{"compound": "SnRb2Si3O9", "space_group": "P63/m", "method": "r²SCAN", "vibrational entropy (50 K) [J/(mol K)]": 30, "vibrational entropy (100 K) [J/(mol K)]": 90, "vibrational entropy (200 K) [J/(mol K)]": 202, "vibrational entropy (298 K) [J/(mol K)]": 296, "vibrational entropy (600 K) [J/(mol K)]": 502, "vibrational entropy (1000 K) [J/(mol K)]": 678}